## Co2 Ge1 Ti1 (Pm-3m)
DFT (PBEsol) results
relative energy vs. Fm-3m ordering: 164.6 meV per atom
isotropic Poisson ratio (VRH): 0.392